Calculated properties

1. Fe5O2F8 [P21/c]: r2SCAN+U oxygen electric field gradient (Vzz) -3.62 ×10²¹ V/m², O quadrupolar asymmetry parameter ηQ 0.34, magnitude of the O quadrupole coupling constant 2.24 MHz, highest nuclear quadrupole resonance frequency of oxygen 0.657 MHz